Computed values

monoclinic Li<sub>15</sub>CrO<sub>8</sub> in #8 was studied in r2SCAN, where its unit cell volume (Z = 2) equals 386.4 Å³ and its volume per atom equals 8.050 Å³.
Within PET-OMat-S (machine-learned potential), AgNi3N in No. 221 is found to have a unit cell volume (Z = 1) of 55.73 Å³.
Within r2SCAN, orthorhombic ScHf<sub>3</sub>N<sub>5</sub> in #63 is found to have a unit cell volume of 424.8 Å³, a number of formula units Z of 4 and a volume per atom of 11.80 Å³.
Within HSE06, tetragonal Ta<sub>4</sub>VW<sub>5</sub> in #123 is found to have a unit cell volume (10 atoms) of 162.8 Å³.
rhombohedral In<sub>3</sub>GaO<sub>6</sub> in #146 was studied in MACE-MPA-0 (machine-learned potential), where its unit cell volume (hexagonal axes) equals 370.1 Å³, its number of formula units Z equals 3 and its volume per atom equals 12.34 Å³.
triclinic PtCu<sub>7</sub>Zn<sub>4</sub> in #2 was studied in r2SCAN, where its unit cell volume equals 149.9 Å³ and its number of formula units Z equals 1.
Within r2SCAN, tetragonal ordered Ge<sub>0.75</sub>Si<sub>0.25</sub> in #122 is found to have a unit cell volume (16 atoms) of 352.6 Å³.
monoclinic Zr<sub>8</sub>Ga<sub>3</sub>C<sub>6</sub> in #10 was studied in r2SCAN, where its unit cell volume equals 248.0 Å³ and its number of formula units Z equals 1.
orthorhombic Nb<sub>2</sub>O<sub>5</sub> (niobium(V) oxide) in #25 was studied in PBE, where its unit cell volume (Z = 2) equals 179.4 Å³.
Within rev-vdW-DF2, orthorhombic Ta<sub>2</sub>W<sub>2</sub>Mo in #42 is found to have a unit cell volume (Z = 4) of 331.2 Å³ and a volume per atom of 16.56 Å³.
Within r2SCAN, tetragonal Pd<sub>2</sub>RhO<sub>6</sub> in #136 is found to have a unit cell volume of 191.5 Å³, a number of atoms in the cell of 18 and a volume per atom of 10.64 Å³.
Within SevenNet-0 (machine-learned potential), tetragonal GdRu<sub>2</sub>Ge<sub>2</sub> in #139 is found to have a unit cell volume of 183.2 Å³, a number of formula units Z of 2 and a volume per atom of 18.32 Å³.
Within PBE, Ba2Mg3HfZrCo2 in Pm is found to have a unit cell volume of 228.2 Å³ and a number of formula units Z of 1.
Within r²SCAN+rVV10, orthorhombic HoSI in #59 is found to have a unit cell volume of 200.3 Å³ and a number of atoms in the cell of 6.
triclinic BiTe<sub>2</sub>Cl<sub>4</sub> in #2 was studied in r²SCAN+D3(BJ), where its unit cell volume equals 453.5 Å³, its number of atoms in the cell equals 14 and its volume per atom equals 32.40 Å³.
monoclinic HfZrNb<sub>2</sub>S<sub>8</sub> in #12 was studied in PBE, where its unit cell volume (24 atoms) equals 519.5 Å³.